We ran r²SCAN on CdAs2 (cadmium diarsenide) in I4122, no. 98 ((100) plane strained biaxially by -0.8%) and found that its strain-induced change in total energy is 0.637 meV atom⁻¹ and its mean in-plane stress (negative in compression) is -0.465 GPa.
When WPtNi2Al4 in R3m (+0.75% uniaxial strain along [11-20]) is calculated with EAM (force field), the strain-induced change in total energy is -8.137 meV atom⁻¹ and the axial stress under uniaxial loading (tensile positive) is -4.115 GPa.
We ran PET-MAD-S 1.6 (machine-learned potential) on alpha-cristobalite silicon dioxide ((110) plane strained biaxially by +2%) and found that its strain-induced change in total energy is 1.660 meV atom⁻¹ and its mean in-plane stress (negative in compression) is 0.859 GPa.
When GeSi2 in Imma (-1% biaxial strain in the (001) plane) is calculated with r²SCAN, the strain-induced change in total energy is 2.372 meV atom⁻¹ and the mean in-plane stress (negative in compression) is -1.763 GPa.
When Al10NiCo3Ti2 in Amm2, no. 38 (+0.8% [010] uniaxial strain) is calculated with EAM (force field) (remark: doubtful: it relaxed to a cell whose proportions differ from the given one's by over 8%), the strain-induced change in total energy is 0.301 meV atom⁻¹ and the axial stress under uniaxial loading (tensile positive) is 0.774 GPa.
When HfSiSe (hafnium silicon selenide) in P4/nmm, no. 129 ((100) plane strained biaxially by -1%) is calculated with r²SCAN, the strain-induced change in total energy is 2.638 meV atom⁻¹ and the mean in-plane stress (negative in compression) is -2.296 GPa.
We ran PET-OMat-S (machine-learned potential) on cubic boron arsenide ((110) plane strained biaxially by +2%) and found that its strain-induced change in total energy is 11.21 meV atom⁻¹ and its mean in-plane stress (negative in compression) is 6.158 GPa.
When AuBe5-type Ni5U (+3% (001) biaxial strain, out-of-plane dimension fixed) is calculated with MACE-MPA-0 (machine-learned potential), the strain-induced change in total energy is 24.36 meV atom⁻¹ and the mean in-plane stress (negative in compression) is 9.413 GPa.
We ran mBEEF on antiperovskite InTi3N ((111) plane strained biaxially by +2.4%) and found that its strain-induced change in total energy is 4.734 meV atom⁻¹ and its mean in-plane stress (negative in compression) is 3.088 GPa.
When Sn2InAg9 in P-6m2, no. 187 (+3% (0001) biaxial strain, out-of-plane dimension fixed) is calculated with r²SCAN (remark: doubtful), the strain-induced change in total energy is 17.90 meV atom⁻¹.
When Ta2Nb2VC5 in R3m (-0.75% biaxial strain in the (0001) plane) is calculated with MACE-MPA-0 (machine-learned potential), the strain-induced change in total energy is 2.286 meV atom⁻¹ and the mean in-plane stress (negative in compression) is -4.512 GPa.
When AgAcOSe in P4/nmm, no. 129 (+1.5% (110) biaxial strain, out-of-plane dimension fixed) is calculated with GGA-PBEsol, the strain-induced change in total energy is 4.481 meV atom⁻¹ and the mean in-plane stress (negative in compression) is 2.259 GPa.